Calculated properties

- Mg4ZnSe5 (space group R3m), at 300 K: r2SCAN+rVV10 50% quantile of the κL-weighted phonon frequency distribution 54 1/cm, 90% quantile of the κL-weighted phonon frequency distribution 100 1/cm
- four-layer hexagonal barium ruthenium trioxide, at 600 K: r²SCAN 50% quantile of the κL-weighted phonon frequency distribution 65 1/cm, 90% quantile of the κL-weighted phonon frequency distribution 249 1/cm
- hexagonal close-packed elemental ruthenium, at 600 K: r²SCAN 50% quantile of the κL-weighted phonon frequency distribution 164 1/cm, 90% quantile of the κL-weighted phonon frequency distribution 217 1/cm
- Mg₂MnNb₂O₈ (space group C2/c), at 600 K: r2SCAN+U 50% quantile of the κL-weighted phonon frequency distribution 72 1/cm, 90% quantile of the κL-weighted phonon frequency distribution 358 1/cm
- Rb₄La₃CeSe₈ (space group R3̄m), at 600 K: r2SCAN+rVV10 50% quantile of the κL-weighted phonon frequency distribution 48 1/cm, 90% quantile of the κL-weighted phonon frequency distribution 98 1/cm
- ZnP (space group P1̄), at 600 K: r²SCAN 50% quantile of the κL-weighted phonon frequency distribution 55 1/cm, 90% quantile of the κL-weighted phonon frequency distribution 136 1/cm
- InAl₂P₃ (space group Cc), at 300 K: r²SCAN 50% quantile of the κL-weighted phonon frequency distribution 46 1/cm, 90% quantile of the κL-weighted phonon frequency distribution 150 1/cm
- CoRu3 (space group P-6m2), at 600 K: r²SCAN 50% quantile of the κL-weighted phonon frequency distribution 158 1/cm, 90% quantile of the κL-weighted phonon frequency distribution 219 1/cm
- zinc tantalate (ZnTa₂O₆) (space group P321), at 600 K: r²SCAN 50% quantile of the κL-weighted phonon frequency distribution 53 1/cm, 90% quantile of the κL-weighted phonon frequency distribution 186 1/cm
- ZnNi₂IrO₆ (space group R3), at 600 K: r2SCAN+U 50% quantile of the κL-weighted phonon frequency distribution 61 1/cm, 90% quantile of the κL-weighted phonon frequency distribution 135 1/cm
- Sr₃MnTi₂O₉ (space group P3̄m1), at 600 K: r2SCAN+U 50% quantile of the κL-weighted phonon frequency distribution 159 1/cm, 90% quantile of the κL-weighted phonon frequency distribution 391 1/cm
- Zn₂Ge₂AsP₃ (space group C2), at 300 K: r²SCAN 50% quantile of the κL-weighted phonon frequency distribution 49 1/cm, 90% quantile of the κL-weighted phonon frequency distribution 102 1/cm
- YTeF (space group P4/nmm), at 300 K: r2SCAN+rVV10 50% quantile of the κL-weighted phonon frequency distribution 66 1/cm, 90% quantile of the κL-weighted phonon frequency distribution 151 1/cm
- Ca₂V₃O₈ (space group C2/m), at 300 K: r2SCAN+U 50% quantile of the κL-weighted phonon frequency distribution 73 1/cm, 90% quantile of the κL-weighted phonon frequency distribution 204 1/cm
- MgTa₂S₄ (space group Imm2), at 300 K: r²SCAN 50% quantile of the κL-weighted phonon frequency distribution 76 1/cm, 90% quantile of the κL-weighted phonon frequency distribution 124 1/cm
- Ba₃In₂P₄ (space group C2/c), at 600 K: r2SCAN+rVV10 50% quantile of the κL-weighted phonon frequency distribution 30 1/cm, 90% quantile of the κL-weighted phonon frequency distribution 90 1/cm